Fe3Rh (P63/mmc, hexagonal) was studied in r²SCAN, where its highest magnetic moment on any atom equals 3.08 μ_B, its spontaneous magnetization equals 2.18 T, its absolute value of the spin polarization at E_F equals 57 % and its E(lowest non-FM order) − E(FM) equals 81 meV per magnetic atom. Experimentally, Fe0.75Rh0.25 (alloy) has a saturation moment per atom of 2.39 μB (0 K).

SrAcAlS4 (P21/m, monoclinic) was studied in r²SCAN+rVV10, where its conduction-band density-of-states effective mass equals 0.67 mₑ, its 300 K effective density of conduction-band states N_C equals 1.4e+19 cm⁻³, its energy separation between the two lowest conduction bands equals 1.20 eV, its effective mass of a hole (m*_h) equals 0.71 mₑ, its valence band DOS mass equals 2.0 mₑ and its effective valence band density of states (300 K) equals 7e+19 cm⁻³.

a (100)-oriented CaPtSi surface (Pnma, orthorhombic) (terminated by a half layer of Ca, with a half layer of Ca and Si beneath) was studied in r²SCAN, where its average surface stress (f_xx + f_yy)/2 (positive in tension) equals 2.1 N/m.

Within r²SCAN with HSE06 band edges, a Sr interstitial (Sr_i) in SrSc2S4 (Pnma, orthorhombic) (in the growth regime where the defect forms most readily) (remark: further charges may be stable) is found to have a charge-state +2 formation energy (E_F at the VB maximum) of 0.59 eV.

Within r²SCAN, GaSnAsO6 (P-31c) (at 300 K) is found to have a third- to second-order force ratio F_3/F_2 in percent at classical thermal displacements of 12, a 100 × τ_4ph⁻¹/τ_total⁻¹ for heat-carrying modes of 2 and a percentage of κ_lat carried by phonon coherences of 2.

Ca2Co3O8 (P-1, triclinic) was studied in GW (G0W0@r²SCAN), where its computed min. direct gap equals 1.28 eV, its computed electronic band gap E_g with SOC included equals 1.28 eV, its energy separation between the spin-up and spin-down valence band maxima equals 0.04 eV, its separation of the spin-resolved conduction band edges E_c↑ and E_c↓ equals 0.21 eV, its quasiparticle residue at the top of the valence band equals 0.63 and its quasiparticle renormalization factor Z at the CBM equals 0.62.

InTe (R-3m, rhombohedral) was studied in r²SCAN+D3(BJ), where its unit-cell edge length a equals 4.322 Å, its c-axis length equals 26.75 Å, its crystal density equals 5.580 g/cm³ and its avg. NN distance r_NN equals 2.813 Å. Experiment gives InTe (tetragonal, I4/mcm) a density of 6.29 g/cm³.

AgAlTeS (I212121) was studied in r²SCAN + SOC, where its n_i(900 K) equals 5.2e+15 cm⁻³.